Calculated properties

According to r²SCAN + spin-orbit coupling, n-type conduction in CaZr(BO3)2 (space group No. 148) has a 900 K Seebeck coefficient when doped to 1e+18 carriers per cubic centimeter of -801 uV/K, a 900 K Seebeck coefficient when doped to 1e+19 carriers per cubic centimeter of -602 uV/K, a 900 K Seebeck coefficient when doped to 1e+20 carriers per cubic centimeter of -404 uV/K and a 900 K Seebeck coefficient when doped to 1e+21 carriers per cubic centimeter of -207 uV/K.